First-principles data

| Compound | Symmetry | Theory | Result |
|---|---|---|---|
| BaIr2BP | #107 | r2SCAN meta-GGA | modulus of rigidity 65.0 GPa; elastic modulus (E) 163 GPa; Poisson's ratio 0.25; mass per unit volume 9.99 g/cm3; hydrostatic bulk modulus 98.7 GPa; universal anisotropy 1.8 |
| AgCu2AsS4 | #31 | r2SCAN+rVV10 | modulus of rigidity 26 GPa; elastic modulus (E) 70 GPa |
| YNi5P2 | #71 | r2SCAN meta-GGA | modulus of rigidity 77.7 GPa; elastic modulus (E) 203 GPa; Poisson's ratio 0.31; mass per unit volume 7.24 g/cm3; hydrostatic bulk modulus 176 GPa |
| Zr3Pt3Sb4 | #220 | r2SCAN+rVV10 | modulus of rigidity 57 GPa; elastic modulus (E) 150 GPa |